Simulation summary

Crystal  Space group  Method  Strongest Raman line [cm-1]  Strongest Raman line percent of area  Strongest Raman line efficiency [×10⁻⁹ per cm per sr]  Total Raman efficiency [×10⁻⁹ per cm per sr]  Mean electronic permittivity  observed
Bi2OS2  P4/nmm  r²SCAN+rVV10 and r²SCAN  85  39  23000  59000  13.56  -
MgZnTe2  Cm  r²SCAN+rVV10 and r²SCAN  52  26  50  200  6.22  -
Sr2Cu2SeSF2  P4mm  r2SCAN  96  43  630  1500  5.11  -
CaTaO2N  Pmc21  r2SCAN  106  22  2600  11000  6.09  -
YAg3P2S8  C2/c  r2SCAN  413  35  1300  3700  5.65  -
SrSnP2O8  C2/c  r2SCAN  365  41  95  230  2.76  -
2H-MoTe2  P63/mmc  r²SCAN+rVV10 and r²SCAN  178  95  9600  10000  15.46  electronic permittivity 20.3 (2H, in the basal plane, infrared reflectivity)
Ru2As3P  Pm  r2SCAN  210  23  2500  11000  19.30  -
MgSiAsP  I212121  r2SCAN  196  19  300  1600  8.19  -
AlCuGeTe4  I-4  r²SCAN+rVV10 and r²SCAN  132  45  71000  160000  11.94  -
half-Heusler SnPtTi  F-43m  r2SCAN  217  95  12000  13000  18.22  -
FeSi4P4  P1  r2SCAN  312  10  1400  13000  14.65  -
MgAg2SiS4  I-42m  r2SCAN  67  25  500  2000  5.28  -
InS (indium sulfide)  Pnnm  r2SCAN  146  59  8800  15000  7.84  -
TlNbOBr4  C2  r²SCAN+rVV10 and r²SCAN  694  23  2100  9100  5.22  -
IrSF  P3m1  r²SCAN+rVV10 and r²SCAN  325  57  4700  8300  8.62  -
Zn3Sn2O7 (zinc tin oxide)  Cmc21  r2SCAN  611  18  52  290  4.42  -
elpasolite (AlNaK2F6)  -  r2SCAN  560  60  5.0  8.4  1.95  -
AgInSe2O8  C2/m  r2SCAN  268  29  640  2300  3.28  -
Li3GaSiO5  Pna21  r2SCAN  531  18  21  120  2.77  -
SnCaTeO6  P312  r2SCAN  686  62  210  340  3.35  -
Y3GaO6 (yttrium gallium oxide)  Cmc21  r2SCAN  648  16  42  260  3.84  -
C12H24Br2CaN6O7  C2  r²SCAN+rVV10 and r²SCAN  3509  7  47  680  2.59  -
chalcopyrite BeGeAs2  -  r2SCAN  200  28  7300  26000  11.16  -
LaKSiS4  P21  r²SCAN+rVV10 and r²SCAN  404  28  300  1100  4.39  -
dolomite-type SrSnB2O6  R-3  r2SCAN  426  65  100  160  3.01  -
Sr3La4O9 (strontium lanthanum oxide)  Cc  r2SCAN  344  6  26  420  4.20  -
Ag3NSeO3  R3c  r2SCAN  734  31  1600  5100  5.13  -
CdIn2Se4 (cadmium indium selenide)  I-42m  r²SCAN+rVV10 and r²SCAN  133  49  4500  9100  6.80  -
ZnGaAlS4  I-4  r2SCAN  228  66  800  1200  5.10  -